With r2SCAN, we obtain for BaSi2 [P4332] an average on-site force constant of Ba of 65 N/m and an average on-site force constant of Si of 110 N/m. Calculations on In2 P2 Sr1 [P63/mmc] with r2SCAN+rVV10 yield an average on-site force constant of Sr of 80 N/m, an average on-site force constant of In of 115 N/m and an average on-site force constant of P of 128 N/m. Calculations on Al1 Ca2 Mn1 Se5 [Cmc21] with r2SCAN yield an average on-site force constant of Ca of 60 N/m, an average on-site force constant of Mn of 93 N/m, an average on-site force constant of Al of 169 N/m and an average on-site force constant of Se of 95 N/m. Calculations on rock-salt BaS [Fm-3m] with r2SCAN+rVV10 yield an average on-site force constant of Ba of 73 N/m and an average on-site force constant of S of 62 N/m.